Computed values

According to CHGNet 0.3.0+D3(BJ) (machine-learned potential), a 2D form of CaCdBr4 (C2/m) (1 layer thick) has a cleavage energy of 0.17 J/m2.